Simulation summary

At the r²SCAN level, Nb14PtSn (space group Cmmm) shows a resistivity times mean free path along worst axis of 16.2 ×10⁻¹⁶ Ω m².

At the r²SCAN level, ScZrCu2Sn2 (space group P3m1, no. 156) shows a states at the Fermi level of 0.43 per eV per atom.

At the LDA level, thortveitite-type Sc2Ge2O7 (space group C2/m) (at 6 GPa) shows a volume of 12 Å³/atom.

At the r2SCAN+U level, V3(PO4)2 (space group C2/m, no. 12) shows an energy of formation of -2.5 eV/atom.

According to r²SCAN, Hg3AsS4Cl (space group P63mc) has a largest shear thickness coupling k2 of 1.3 %, a largest clamped film e31f of 0.07 C/m² and a largest harvesting figure of 0.06 GPa.

At the r2SCAN+U level, MnTi2(PO4)3 (space group R-3c, no. 167) shows an energy above hull of 1 meV/atom and a density of 3.22 g/cm³.

At the r²SCAN level, PdAg2Zn5 (space group I4/mmm, no. 139) shows a shear modulus of 31.3 GPa, a Young's modulus of 86.2 GPa, a Poisson ratio of 0.38, a density of 9.15 g/cm³, a hydrostatic bulk modulus of 118 GPa and a universal anisotropy index of 6.5.

According to r2SCAN+rVV10, a BaNiO3(11-20)/NaH(100) stack has a work of separation of 0.70 J/m², a shortest distance across of 2.32 Å and an interface dipole of 0.45 eV.

At the a fit to the RPA's screening (on r2SCAN's bands) level, NaVCl6 (space group C2/c) shows an inverse range of the screening of 1.19 Å⁻¹.

According to r2SCAN+rVV10, C10H8F2O2 (space group P-1) has an elastic constant (C24) of 0.8 GPa, an elastic constant (C25) of -1.3 GPa, an elastic constant (C26) of 0.3 GPa, an elastic constant (C34) of -3.4 GPa, an elastic constant (C35) of -3.4 GPa and an elastic constant (C36) of 3.3 GPa.

According to MS-PBEl, Ga2Al4PNAs4 (space group Cm, no. 8) (remark: doubtful: it includes the strain energy of another functional's geometry) has an energy of mixing from GaAl2NAs2 and GaAl2PAs2 in the Imm2 structure of 24.15 meV/atom.

According to r²SCAN, Gd2SiO5 (space group C2/c) has a distance to the next valence band of its spin of 0.07 eV.

At the HSE level, LiNbPtHg (space group F-43m, no. 216) shows a computed smallest direct gap of 1.324 eV.

According to r²SCAN, Y2FeCo3 (space group P6_3/mmc, no. 194) has a permittivity at 633 nm (ε1) of -4.0 and a permittivity at 633 nm (ε2) of 23.

At the r2SCAN+rVV10 level, C6H14ClNO6 (space group P2_1, no. 4) shows a gap slope with pressure of -45.3 meV/GPa, a computed gap slope with log volume of 0.65 eV, a computed least direct gap slope with log volume of 0.55 eV and a hydrostatic bulk modulus of 14.3 GPa.

According to r²SCAN, La2Pt4Zn3Ga (space group P-4m2, no. 115) has a bulk modulus of 122 GPa.

According to r²SCAN, Ni4Cu2Al (space group P2_1/m, no. 11) has a nearest neighbours (Ni–Ni) of 2.42 Å, a nearest neighbours (Ni–Cu) of 2.44 Å, a nearest neighbours (Ni–Al) of 2.46 Å and a nearest neighbours (Cu–Cu) of 2.47 Å.

According to r2SCAN+U, Li5Ni3Mn2O10 (space group P-1) has a mean Bader basin volume (Li) of 2.8 Å³, a mean Bader basin volume (Ni) of 8.0 Å³, a mean Bader basin volume (Mn) of 6.6 Å³ and a mean Bader basin volume (O) of 11.8 Å³.

At the SCAN+rVV10 level, Cd substituting for Si in Zr2Si (space group I4/mcm) (25% Cd) shows a density of states within about 0.4 eV of the Fermi level of 0.706 states/eV per atom.

According to GGA-PBEsol, the (001) ScPdGa surface (space group Pnma, no. 62) (t_film = 15.0 Å) has a surface energy of 2.0 J/m2.

According to r²SCAN, Zr2BiAs (space group R3m) has an electrons per atom (filled shells, As 4s) of 1.5, a band centre from the Fermi level (filled shells, As 4s) of -12.04 eV, an electrons per atom (filled shells, As 4p) of 3.7 and a band centre from the Fermi level (filled shells, As 4p) of -4.19 eV.

At the r2SCAN+U level, CuTa2O6 (space group Imm2, no. 44) shows a mean spins with what they induce (Cu) of 1 μB.

According to r2SCAN + SOC, Na2Si2O5 (space group P2_1/c, no. 14) has a valence spin splitting of 0.00 meV, a valence spin splitting coefficient α of 0.00 eV Å, a conduction spin splitting of 0.00 meV and a conduction spin splitting coefficient α of 0.00 eV Å.

At the r²SCAN level, Y2Ir3PdGa4 (space group P-4m2, no. 115) shows a volume of 18 Å³/atom.

According to HSE, Zn5SeS4 (space group I-4m2, no. 119) has an energy of formation of -0.9 eV/atom.

At the r²SCAN level, EuGeSbO6 (space group P312, no. 149) shows an electrons per atom (filled shells, Eu 5d) of 1.0, a band centre from the valence band top (filled shells, Eu 5d) of -2.78 eV, an electrons per atom (filled shells, Eu 4f) of 6.2, a band centre from the valence band top (filled shells, Eu 4f) of -0.92 eV, an electrons per atom (filled shells, Ge 4s) of 0.6 and a band centre from the valence band top (filled shells, Ge 4s) of -7.23 eV.

At the r2SCAN with HSE06 band edges level, N vacancy in antiperovskite Ca3BiN (space group Pm-3m) (remark: further charges may be stable) shows a unpaired electrons (charge +2) of 1 and a unpaired electrons (charge +1) of 0.00.

At the GGA-PBEsol level, neutral Br_{i} in LiBrF4 (space group I-4, no. 82) (48-atom cell, μ_i = μ_i(pure element)) shows a defect formation energy of 1.5 eV.

At the r²SCAN level, Y2Cu3Ga4Al (space group P-4m2, no. 115) shows a states at the Fermi level per eV per atom of its element (Y 4d) of 0.59, a states at the Fermi level per eV per atom of its element (Cu 3d) of 0.10, a states at the Fermi level per eV per atom of its element (Ga 4s) of 0.028, a states at the Fermi level per eV per atom of its element (Ga 4p) of 0.30 and a states at the Fermi level per eV per atom of its element (Al 3p) of 0.15.

According to r2SCAN+U, LuFeTeO6 (space group P-31c) has an energy above hull of 4 meV/atom, a density of 6.93 g/cm³ and a formation energy with spin-orbit coupling of -2.163 eV/atom.

At the r²SCAN level, Ba3Tm2O5Cl2 (space group I4/mmm, no. 139) shows an electrons per atom (filled shells, Cl 3p) of 5.7 and a band centre from the valence band top (filled shells, Cl 3p) of -2.76 eV.

At the r²SCAN level, ScRh4Ge6 (space group I-42m, no. 121) shows an elastic constant (C11) of 250 GPa, an elastic constant (C12) of 93.7 GPa, an elastic constant (C13) of 102 GPa, an elastic constant (C33) of 255 GPa, an elastic constant (C44) of 66.0 GPa and an elastic constant (C66) of 32.5 GPa.